[r²SCAN + spin-orbit coupling] SnAs4Se7 in P-3m1, holes (remark: The undoped crystal's own electrons and holes change the coefficient by 10 μV/K or more up to 10¹⁸ per cm³ at 300 K, up to 10¹⁹ at 600 K and up to 10²⁰ at 900 K, and the second set's often at heavier doping and lower temperature too. Those values, of which some even have their sign reversed, hang on the gap, and on giving electrons and holes the same relaxation time. r2SCAN usually makes a gap too narrow. HSE06 gives these bands a gap of 0.42 eV): Seebeck coefficient S at T = 900 K and doping concentration 1e+20 cm⁻³ = 250 uV/K, Seebeck coefficient S at T = 900 K and doping concentration 1e+21 cm⁻³ = 124 uV/K
[HSE06 + spin-orbit coupling] GaGeSe in R-3m, electrons: Seebeck coefficient S at T = 900 K and doping concentration 1e+18 cm⁻³ = -396 uV/K, Seebeck coefficient S at T = 900 K and doping concentration 1e+19 cm⁻³ = -223 uV/K, Seebeck coefficient S at T = 900 K and doping concentration 1e+20 cm⁻³ = -154 uV/K
[r²SCAN + spin-orbit coupling] Mg2TeS in R3m, holes: Seebeck coefficient S at T = 900 K and doping concentration 1e+18 cm⁻³ = 612 uV/K, Seebeck coefficient S at T = 900 K and doping concentration 1e+19 cm⁻³ = 414 uV/K, Seebeck coefficient S at T = 900 K and doping concentration 1e+20 cm⁻³ = 219 uV/K, Seebeck coefficient S at T = 900 K and doping concentration 1e+21 cm⁻³ = 73 uV/K
[r²SCAN + spin-orbit coupling] spinel cadmium indium sulfide, p-type carriers: Seebeck coefficient S at T = 900 K and doping concentration 1e+18 cm⁻³ = 836 uV/K, Seebeck coefficient S at T = 900 K and doping concentration 1e+19 cm⁻³ = 638 uV/K, Seebeck coefficient S at T = 900 K and doping concentration 1e+20 cm⁻³ = 440 uV/K, Seebeck coefficient S at T = 900 K and doping concentration 1e+21 cm⁻³ = 243 uV/K
[r²SCAN + spin-orbit coupling] 4H-gallium selenide, p-type carriers: Seebeck coefficient S at T = 900 K and doping concentration 1e+18 cm⁻³ = 584 uV/K, Seebeck coefficient S at T = 900 K and doping concentration 1e+19 cm⁻³ = 386 uV/K, Seebeck coefficient S at T = 900 K and doping concentration 1e+20 cm⁻³ = 191 uV/K, Seebeck coefficient S at T = 900 K and doping concentration 1e+21 cm⁻³ = 52 uV/K
[r²SCAN + spin-orbit coupling] thoreaulite (SnTa2O6), conduction electrons: Seebeck coefficient S at T = 900 K and doping concentration 1e+18 cm⁻³ = -788 uV/K, Seebeck coefficient S at T = 900 K and doping concentration 1e+19 cm⁻³ = -589 uV/K, Seebeck coefficient S at T = 900 K and doping concentration 1e+20 cm⁻³ = -391 uV/K, Seebeck coefficient S at T = 900 K and doping concentration 1e+21 cm⁻³ = -190 uV/K
[r²SCAN + spin-orbit coupling] Ag2AuAsS4 in I-4, electrons (remark: The undoped crystal's own electrons and holes change the coefficient by 10 μV/K or more up to 10¹⁸ per cm³ at 600 K and up to 10¹⁹ at 900 K, and the second set's often at heavier doping and lower temperature too. Those values hang on the gap, and on giving electrons and holes the same relaxation time. r2SCAN usually makes a gap too narrow. HSE06 gives these bands a gap of 0.83 eV): Seebeck coefficient S at T = 900 K and doping concentration 1e+18 cm⁻³ = -89 uV/K, Seebeck coefficient S at T = 900 K and doping concentration 1e+19 cm⁻³ = -110 uV/K, Seebeck coefficient S at T = 900 K and doping concentration 1e+20 cm⁻³ = -95 uV/K
[r²SCAN + spin-orbit coupling] Ga2TeS4 in I4/m, conduction electrons: Seebeck coefficient S at T = 900 K and doping concentration 1e+18 cm⁻³ = -740 uV/K, Seebeck coefficient S at T = 900 K and doping concentration 1e+19 cm⁻³ = -542 uV/K, Seebeck coefficient S at T = 900 K and doping concentration 1e+20 cm⁻³ = -345 uV/K, Seebeck coefficient S at T = 900 K and doping concentration 1e+21 cm⁻³ = -157 uV/K
[r²SCAN + spin-orbit coupling] NaTi2(PO4)3 in R-3c, holes: Seebeck coefficient S at T = 900 K and doping concentration 1e+18 cm⁻³ = 719 uV/K, Seebeck coefficient S at T = 900 K and doping concentration 1e+19 cm⁻³ = 521 uV/K, Seebeck coefficient S at T = 900 K and doping concentration 1e+20 cm⁻³ = 323 uV/K, Seebeck coefficient S at T = 900 K and doping concentration 1e+21 cm⁻³ = 132 uV/K
[r²SCAN + spin-orbit coupling] Zn2Sn2As3P in C2, p-type carriers (remark: The undoped crystal's own electrons and holes change the coefficient by 10 μV/K or more up to 10¹⁸ per cm³ at 600 K and up to 10¹⁹ at 900 K, and the second set's often at heavier doping and lower temperature too. Those values hang on the gap, and on giving electrons and holes the same relaxation time. r2SCAN usually makes a gap too narrow. HSE06 gives these bands a gap of 0.95 eV): Seebeck coefficient S at T = 900 K and doping concentration 1e+18 cm⁻³ = 148 uV/K, Seebeck coefficient S at T = 900 K and doping concentration 1e+19 cm⁻³ = 425 uV/K, Seebeck coefficient S at T = 900 K and doping concentration 1e+20 cm⁻³ = 251 uV/K, Seebeck coefficient S at T = 900 K and doping concentration 1e+21 cm⁻³ = 107 uV/K
[HSE06 + spin-orbit coupling] K3YV2O8 in P-3m1, holes: Seebeck coefficient S at T = 900 K and doping concentration 1e+18 cm⁻³ = 852 uV/K, Seebeck coefficient S at T = 900 K and doping concentration 1e+19 cm⁻³ = 654 uV/K, Seebeck coefficient S at T = 900 K and doping concentration 1e+20 cm⁻³ = 455 uV/K, Seebeck coefficient S at T = 900 K and doping concentration 1e+21 cm⁻³ = 257 uV/K
[HSE06 + spin-orbit coupling] tellurium dioxide in Fdd2, conduction electrons: Seebeck coefficient S at T = 900 K and doping concentration 1e+18 cm⁻³ = -638 uV/K, Seebeck coefficient S at T = 900 K and doping concentration 1e+19 cm⁻³ = -441 uV/K, Seebeck coefficient S at T = 900 K and doping concentration 1e+20 cm⁻³ = -258 uV/K, Seebeck coefficient S at T = 900 K and doping concentration 1e+21 cm⁻³ = -141 uV/K
[r²SCAN + spin-orbit coupling] La3TiAs5 in P63/mcm, p-type carriers (remark: The undoped crystal's own electrons and holes change the coefficient by 10 μV/K or more up to 10²¹ per cm³ at 300 K, up to 10²¹ at 600 K and up to 10²¹ at 900 K, and the second set's often at heavier doping and lower temperature too. Those values hang on the overlap, and on giving electrons and holes the same relaxation time. r2SCAN can close a real gap. HSE06 gives these bands no gap): Seebeck coefficient S at T = 900 K and doping concentration 1e+18 cm⁻³ = 27 uV/K, Seebeck coefficient S at T = 900 K and doping concentration 1e+19 cm⁻³ = 27 uV/K, Seebeck coefficient S at T = 900 K and doping concentration 1e+20 cm⁻³ = 26 uV/K, Seebeck coefficient S at T = 900 K and doping concentration 1e+21 cm⁻³ = 21 uV/K
[HSE06 + spin-orbit coupling] BaMg2Se3 in Immm, electrons: Seebeck coefficient S at T = 900 K and doping concentration 1e+18 cm⁻³ = -527 uV/K, Seebeck coefficient S at T = 900 K and doping concentration 1e+19 cm⁻³ = -331 uV/K, Seebeck coefficient S at T = 900 K and doping concentration 1e+20 cm⁻³ = -152 uV/K
[HSE06 + spin-orbit coupling] Ca5P8 in C2/m, conduction electrons: Seebeck coefficient S at T = 900 K and doping concentration 1e+18 cm⁻³ = -676 uV/K, Seebeck coefficient S at T = 900 K and doping concentration 1e+19 cm⁻³ = -478 uV/K, Seebeck coefficient S at T = 900 K and doping concentration 1e+20 cm⁻³ = -281 uV/K, Seebeck coefficient S at T = 900 K and doping concentration 1e+21 cm⁻³ = -100 uV/K
[r²SCAN + spin-orbit coupling] Hf2Pt2AlSb in I-42d, p-type carriers (remark: The undoped crystal's own electrons and holes change the coefficient by 10 μV/K or more up to 10¹⁸ per cm³ at 900 K, and the second set's often at heavier doping and lower temperature too. Those values hang on the gap, and on giving electrons and holes the same relaxation time. HSE06 gives these bands a gap of 1.24 eV): Seebeck coefficient S at T = 900 K and doping concentration 1e+18 cm⁻³ = 437 uV/K, Seebeck coefficient S at T = 900 K and doping concentration 1e+19 cm⁻³ = 515 uV/K, Seebeck coefficient S at T = 900 K and doping concentration 1e+20 cm⁻³ = 323 uV/K, Seebeck coefficient S at T = 900 K and doping concentration 1e+21 cm⁻³ = 138 uV/K